First-principles data

Compound, Symmetry, System, Method, Remark, Result
ZnSnAsP, R3m, electrons, r2SCAN + SOC, "The undoped crystal's own electrons and holes change the coefficient by 10 μV/K or more up to 10¹⁸ per cm³ at 600 K and up to 10¹⁹ at 900 K, and the second set's often at heavier doping and lower temperature too. Those values hang on the gap, and on giving electrons and holes the same relaxation time. r2SCAN usually makes a gap too narrow. HSE06 gives these bands a gap of 0.57 eV", "highest power factor over relaxation time (with a coefficient of at least 100 microvolt per K, 300 K) 9.7 ×10¹⁰ W/(m K² s)"
La₇In intermetallic, Fm3̄m, +3% strain applied along the [110] axis, PET-MAD-S 1.6 (machine-learned potential), doubtful: this method may have relaxed the cell to another structure than the given one, lowest optical phonon at the zone centre (negative if imaginary) -30.35 cm⁻¹
YAlBr₆ (yttrium aluminum bromide), P1̄, -, "an estimate of Ce³⁺'s light (r2SCAN+U ΔSCF and a learned potential's force constants, scaled to measurement)", -, estimated energy of Ce³⁺'s 5d-4f emission 3.13 eV
La4N2Te3, Pnma, -, r2SCAN+rVV10 shifted to the HSE06 gap, -, refractive index at long wavelengths 2.80; electronic permittivity 7.82; refractive index at 589 nm 3.21; birefringence at long wavelengths 0.080; birefringence at 589 nm 0.191; onset of direct absorption at 1 per μm 1.98 eV
BaZn2Al2, I4/mmm, "(001) surface, ending in half a plane of Ba over Zn", DFT (r2SCAN), -, surface energy 1.0 J/m2
MAX-phase Ti₂GaC, -, isolated As solute atom, DFT (r2SCAN), it replaces Ga, heat of solution at saturation -0.10 eV; change of volume -2.5 Å³ per solute atom
HfPtS₂Se₂, Cm, -, rVV10, without LO-TO splitting, highest zone-center phonon 341 cm-1
K₂Se₃(010) (Cmc2₁) covered by Ba₃SnO(100) (Pm3̄m), -, -, r2SCAN+rVV10, -, shortest distance across 3.03 Å; interface dipole -1.97 eV
Na₂ScBO₄, I4̄, -, SevenNet-0 (machine-learned potential), -, lowest optical phonon at the zone centre (negative if imaginary) 138.1 cm⁻¹
BiGaO₄ (bismuth gallium oxide), Cmmm, -, DFT (r2SCAN), -, permittivity at 633 nm (ε1) 6.2; permittivity at 633 nm (ε2) 1.9
Pt₂GeSi, P4/nmm, -, mBEEF, -, density of states within about 0.2 eV of the Fermi level 0.172 states/eV per atom
Sr2Ir3AgSb4, P-4m2, -, DFT (r2SCAN), -, states at Fermi level with spin-orbit coupling 0.49 per eV per atom
Ca₂HgBr₆ (calcium mercury bromide), C2/m, -, r2SCAN+rVV10, -, energy above hull 17 meV/atom; cohesive energy 3.26 eV/atom; density 4.50 g/cm³; formation energy with spin-orbit coupling -1.690 eV/atom
VFe₂Ni intermetallic, R3̄m, -, DFT (r2SCAN), -, magnetic moment 0.8 μB/atom
Ag₃MoO₃F₃, R3, -, DFT (r2SCAN), -, electron Frohlich coupling 4.52; electron polaron binding 135 meV; hole Frohlich coupling 8.83; mean longitudinal polar phonon 29 meV
In₆P₅As, C2, "(100) surface, film thickness 12.5 Å", HISS, doubtful: it includes the strain energy of another functional's geometry, surface energy 0.8 J/m2